{"compound": "Sr3Pd3Ga8", "space_group": "C2/m", "method": "r2SCAN", "nearest-neighbour bond length d(Pd–Ga) [Å]": 2.57, "nearest-neighbour bond length d(Sr–Ga) [Å]": 3.07}
{"compound": "LaAgZnAs₂", "space_group": "#156", "method": "r2SCAN", "nearest-neighbour bond length d(Zn–As) [Å]": 2.58, "nearest-neighbour bond length d(Ag–As) [Å]": 2.62, "nearest-neighbour bond length d(La–As) [Å]": 3.02}
{"compound": "Zr₂VPtN", "space_group": "#123", "method": "r2SCAN", "nearest-neighbour bond length d(V–N) [Å]": 1.98, "nearest-neighbour bond length d(Zr–N) [Å]": 2.22, "nearest-neighbour bond length d(Zr–Pt) [Å]": 2.97}
{"compound": "Ca₅Ag₂Sb", "space_group": "#140", "method": "r2SCAN", "NN Ag–Ag separation [Å]": 2.79, "nearest-neighbour bond length d(Ca–Ag) [Å]": 3.17, "nearest-neighbour bond length d(Ca–Sb) [Å]": 3.37}
{"compound": "La4Ag3Au", "space_group": "P4/mmm", "method": "r2SCAN", "nearest-neighbour bond length d(La–Au) [Å]": 3.25, "nearest-neighbour bond length d(La–Ag) [Å]": 3.28}
{"compound": "K4(CO3)2·3H2O", "space_group": "C2/c", "method": "r2SCAN+rVV10", "nearest-neighbour bond length d(H–O) [Å]": 0.99, "nearest-neighbour bond length d(C–O) [Å]": 1.28, "nearest-neighbour bond length d(K–O) [Å]": 2.69}
{"compound": "C₄H₁₆Cl₆N₂Sn", "space_group": "#58", "method": "r2SCAN+rVV10", "nearest-neighbour bond length d(N–H) [Å]": 1.03, "nearest-neighbour bond length d(H–C) [Å]": 1.08, "nearest-neighbour bond length d(Sn–Cl) [Å]": 2.45}
{"compound": "CdSn₂S₂Br₂", "space_group": "#12", "method": "r2SCAN+rVV10", "nearest-neighbour bond length d(Cd–S) [Å]": 2.60, "nearest-neighbour bond length d(Sn–S) [Å]": 2.64, "nearest-neighbour bond length d(Cd–Br) [Å]": 2.83}
{"compound": "sodium orthoantimonate", "space_group": "#13", "method": "r2SCAN", "nearest-neighbour bond length d(Sb–O) [Å]": 1.94, "nearest-neighbour bond length d(Na–O) [Å]": 2.26}
{"compound": "Pd₂O₂F₃", "space_group": "#15", "method": "r2SCAN", "nearest-neighbour bond length d(Pd–O) [Å]": 1.98, "nearest-neighbour bond length d(Pd–F) [Å]": 2.02}
{"compound": "Mg(NH3)2I2", "space_group": "C2/m", "method": "r2SCAN+rVV10", "nearest-neighbour bond length d(N–H) [Å]": 1.02, "nearest-neighbour bond length d(Mg–N) [Å]": 2.13, "nearest-neighbour bond length d(H–I) [Å]": 2.90}
{"compound": "KTmGeCl₆", "space_group": "#149", "method": "r2SCAN+rVV10", "nearest-neighbour bond length d(Tm–Cl) [Å]": 2.60, "nearest-neighbour bond length d(Ge–Cl) [Å]": 2.66, "nearest-neighbour bond length d(K–Cl) [Å]": 3.09}
{"compound": "CrFe₅Rh₆", "space_group": "#71", "method": "r2SCAN", "nearest-neighbour bond length d(Fe–Rh) [Å]": 2.54, "nearest-neighbour bond length d(Cr–Rh) [Å]": 2.66}
{"compound": "AgBi₂S₄", "space_group": "#227", "method": "r2SCAN+rVV10", "nearest-neighbour bond length d(Ag–S) [Å]": 2.48, "nearest-neighbour bond length d(Bi–S) [Å]": 2.79}
{"compound": "MoIr₃", "space_group": "#194", "method": "r2SCAN", "NN Ir–Ir separation [Å]": 2.71, "nearest-neighbour bond length d(Mo–Ir) [Å]": 2.71}
{"compound": "ordered Ba₀.₂₅Sr₀.₇₅Al₂", "space_group": "#156", "method": "r2SCAN", "NN Al–Al separation [Å]": 2.88, "nearest-neighbour bond length d(Sr–Al) [Å]": 3.41, "nearest-neighbour bond length d(Ba–Al) [Å]": 3.47}
{"compound": "C12H16Cl2N4O5", "space_group": "P-1", "method": "r2SCAN+rVV10", "nearest-neighbour bond length d(H–Cl) [Å]": 1.98}
{"compound": "Pd₅Pt₆Al", "space_group": "#71", "method": "r2SCAN", "nearest-neighbour bond length d(Pd–Pt) [Å]": 2.71, "nearest-neighbour bond length d(Pt–Al) [Å]": 2.71, "NN Pd–Pd separation [Å]": 2.74}
{"compound": "NaCu₂AsS₄", "space_group": "#121", "method": "r2SCAN", "nearest-neighbour bond length d(As–S) [Å]": 2.21, "nearest-neighbour bond length d(Cu–S) [Å]": 2.32, "nearest-neighbour bond length d(Na–S) [Å]": 2.70}
{"compound": "Y₅MgAu₄", "space_group": "#123", "method": "r2SCAN", "nearest-neighbour bond length d(Y–Au) [Å]": 3.03, "nearest-neighbour bond length d(Y–Mg) [Å]": 3.32}
{"compound": "GeVSe₃", "space_group": "#2", "method": "r2SCAN+rVV10", "NN Ge–Ge separation [Å]": 2.35, "nearest-neighbour bond length d(Ge–Se) [Å]": 2.36, "nearest-neighbour bond length d(V–Se) [Å]": 2.59}
{"compound": "Bi₂ZrF₁₁", "space_group": "#72", "method": "r2SCAN", "nearest-neighbour bond length d(Zr–F) [Å]": 2.09, "nearest-neighbour bond length d(Bi–F) [Å]": 2.11}
{"compound": "Cs₂ThBr₆", "space_group": "#225", "method": "r2SCAN+rVV10", "nearest-neighbour bond length d(Th–Br) [Å]": 2.83, "nearest-neighbour bond length d(Cs–Br) [Å]": 3.93}
{"compound": "TaFeSi", "space_group": "#63", "method": "r2SCAN", "nearest-neighbour bond length d(Fe–Si) [Å]": 2.33, "nearest-neighbour bond length d(Ta–Si) [Å]": 2.60}
{"compound": "C₉H₁₄Br₅Cu₂N", "space_group": "#2", "method": "r2SCAN+rVV10", "nearest-neighbour bond length d(H–C) [Å]": 1.08, "NN C–C separation [Å]": 1.39, "nearest-neighbour bond length d(N–C) [Å]": 1.50, "nearest-neighbour bond length d(Cu–Br) [Å]": 2.37}
{"compound": "ZrSnSe₃S", "space_group": "#31", "method": "r2SCAN+rVV10", "nearest-neighbour bond length d(Zr–S) [Å]": 2.51, "nearest-neighbour bond length d(Sn–Se) [Å]": 2.66}
{"compound": "Nd₂NiO₄", "space_group": "#64", "method": "r2SCAN+U", "nearest-neighbour bond length d(Ni–O) [Å]": 1.96, "nearest-neighbour bond length d(Nd–O) [Å]": 2.30}
{"compound": "FrPu₂Cl₆", "space_group": "#12", "method": "r2SCAN+U", "nearest-neighbour bond length d(Pu–Cl) [Å]": 2.79, "nearest-neighbour bond length d(Fr–Cl) [Å]": 3.58}
{"compound": "Pd₃Pt₂Au₃", "space_group": "#71", "method": "r2SCAN", "nearest-neighbour bond length d(Pd–Au) [Å]": 2.80, "NN Pt–Pt separation [Å]": 2.80}
{"compound": "PdCu₆Au", "space_group": "#187", "method": "r2SCAN", "NN Cu–Cu separation [Å]": 2.53, "nearest-neighbour bond length d(Cu–Au) [Å]": 2.62, "nearest-neighbour bond length d(Pd–Cu) [Å]": 2.62}
{"compound": "Sr₂Pd₃Ga₄Sn", "space_group": "#115", "method": "r2SCAN", "nearest-neighbour bond length d(Pd–Ga) [Å]": 2.53, "nearest-neighbour bond length d(Ga–Sn) [Å]": 2.72, "nearest-neighbour bond length d(Sr–Ga) [Å]": 3.32}
{"compound": "ordered Rb₀.₅Na₁.₅ZnSn", "space_group": "#6", "method": "r2SCAN", "nearest-neighbour bond length d(Zn–Sn) [Å]": 2.58, "nearest-neighbour bond length d(Na–Sn) [Å]": 3.29, "NN Na–Na separation [Å]": 3.44, "nearest-neighbour bond length d(Rb–Zn) [Å]": 3.53}